Computed values

With r2SCAN+rVV10, we obtain for a-Zr10.7Ta8.5Nb8.2Ge3.1O69.5 (remark: a learned potential made the glass) a Cahill-Pohl minimum thermal conductivity at 300 K of 0.89 W/(m K), a Cahill-Pohl minimum thermal conductivity at high temperature of 0.99 W/(m K), a longitudinal speed of sound of 4.86 km/s and a transverse speed of sound of 2.58 km/s.